Calculated properties

Task: estimate the r2SCAN result for Ti4VRh3 in I4/mmm.
Answer: λ_ep 0.16, relative contribution of the three lowest phonon branches to λ 22 %, superconducting transition temperature 0.00 K, superconducting critical temperature T_c (anisotropic calculation) 0.00 K, renormalized Sommerfeld coefficient γ_0(1 + λ_ep) 6.9 mJ/(K² mol of formula units) and N_↑(E_F) + N_↓(E_F) 0.32 per eV per atom

Task: estimate the r2SCAN result for Zr2NiGa3 in Cm.
Answer: unscreened intraband plasma energy 3.26 eV, minimum unscreened plasma energy over polarizations 2.91 eV, first (lowest) plasmon energy 16.21 eV, fraction of incident sunlight absorbed by an opaque specimen 48 %, visible light transmission (VLT) through a 10 nm film 26 % and width of the hyperbolic region 0.00 eV